DFT results

Task: estimate the r2SCAN+D4 result for SO2F2 (space group P41212).
Answer: unit cell volume (Z = 4) 293.0 Å³

Q: What does r2SCAN+rVV10 give for TlPb6Bi3 (space group R-3m)?
A: The unit cell volume (hexagonal axes) is 918.6 Å³ and the number of atoms in the cell is 30.

Task: estimate the AM05 result for NbTiN2 (space group Pmc21).
Answer: unit cell volume 81.35 Å³ and number of formula units Z 2

Q: What does PBE+D3(BJ) give for niobium disulfide (space group #164)?
A: The unit cell volume (3 atoms) is 54.52 Å³.

Task: estimate the r²SCAN result for Co2OsGe4Te2 (space group #7).
Answer: unit cell volume (Z = 2) 329.2 Å³ and volume per atom 18.29 Å³

Task: estimate the HSE result for Cd15NiO16 (space group #229).
Answer: unit cell volume (Z = 2) 818.6 Å³ and volume per atom 12.79 Å³

Q: What does r2SCAN+rVV10 give for Zn9Se8Cl2 (space group P-4m2)?
A: The unit cell volume is 430.2 Å³ and the number of atoms in the cell is 19.

Task: estimate the SevenNet-l3i5 (machine-learned potential) result for SnPb2Ge2Si (space group #8) (remark: doubtful: it relaxed to a cell whose proportions differ from the given one's by over 8%).
Answer: unit cell volume 369.8 Å³ and number of atoms in the cell 12

Task: estimate the r²SCAN result for LaAu2ZnGe2 (space group #164).
Answer: unit cell volume (6 atoms) 119.9 Å³

Task: estimate the optB86b-vdW result for LaNiSi2 (space group #166).
Answer: unit cell volume (hexagonal axes) 217.9 Å³, number of atoms in the cell 12 and volume per atom 18.16 Å³

Q: What does GGA-PBEsol give for beta-GaAlO3?
A: The unit cell volume is 201.5 Å³ and the number of formula units Z is 4.

Task: estimate the r²SCAN result for NaAlSe2 (space group #122).
Answer: unit cell volume 418.6 Å³, number of formula units Z 4 and volume per atom 26.16 Å³

Q: What does r²SCAN give for Fe3Co2Al3 (space group #160)?
A: The unit cell volume (hexagonal axes, 24 atoms) is 276.7 Å³ and the volume per atom is 11.53 Å³.

Q: What does r2SCAN+rVV10 give for C9H4FeN2O4 (space group #14)?
A: The unit cell volume is 775.2 Å³ and the number of atoms in the cell is 80.

Task: estimate the GGA-PBEsol result for MgNiCo4O8 (space group F-43m).
Answer: unit cell volume (Z = 4) 516.5 Å³ and volume per atom 9.223 Å³

Q: What does r²SCAN give for WRh4Pt4 (space group #139)?
A: The unit cell volume (18 atoms) is 261.9 Å³ and the volume per atom is 14.55 Å³.

Task: estimate the r²SCAN result for infinite-layer barium cuprate.
Answer: unit cell volume (Z = 1) 60.28 Å³

Q: What does r²SCAN give for AlInN2 (space group #31)?
A: The unit cell volume is 102.0 Å³ and the number of formula units Z is 2.

Task: estimate the r2SCANh result for ZnBeO2 (space group #122).
Answer: unit cell volume (Z = 4) 142.4 Å³ and volume per atom 8.900 Å³

Task: estimate the r2SCAN+U result for GaTi3O6 (space group P-1).
Answer: unit cell volume (20 atoms) 240.8 Å³

Q: What does MN15 give for γ-magnesium orthogermanate?
A: The unit cell volume (Z = 8) is 562.9 Å³ and the volume per atom is 10.05 Å³.

Q: What does HSE give for CaYCuHgO4 (space group #10)?
A: The unit cell volume (Z = 1) is 130.0 Å³ and the volume per atom is 16.25 Å³.

Task: estimate the DFT-LDA result for Cu2Cl3 (space group #167).
Answer: unit cell volume (hexagonal axes, 30 atoms) 507.5 Å³

Task: estimate the r2SCAN+rVV10 result for SbAs (space group R-3m).
Answer: unit cell volume (hexagonal axes) 625.2 Å³, number of formula units Z 12 and volume per atom 26.05 Å³

Task: estimate the r2SCAN+rVV10 result for NpAsTe (space group #139).
Answer: unit cell volume (Z = 4) 308.3 Å³ and volume per atom 25.69 Å³

Q: What does GGA-PBEsol give for MgZr8 (space group #191)?
A: The unit cell volume is 197.0 Å³, the number of atoms in the cell is 9 and the volume per atom is 21.89 Å³.

Task: estimate the PET-MAD-S 1.6 (machine-learned potential) result for CdZn3S2Te2 (space group Cmm2).
Answer: unit cell volume 404.6 Å³ and number of formula units Z 2

Task: estimate the GGA-PBE result for CoNiGeSi (space group #4).
Answer: unit cell volume 96.73 Å³ and number of formula units Z 2

Task: estimate the HSE result for RaSb2O6 (space group #162).
Answer: unit cell volume (9 atoms) 147.4 Å³

Q: What does r²SCAN give for vanadium phosphorus triselenide (space group #12)?
A: The unit cell volume is 473.4 Å³ and the number of atoms in the cell is 20.

Task: estimate the r²SCAN result for In2SnS (space group #122).
Answer: unit cell volume 496.9 Å³ and number of atoms in the cell 16

Task: estimate the r2SCAN+D3(BJ) result for HSbS2 (space group #12).
Answer: unit cell volume (Z = 4) 333.7 Å³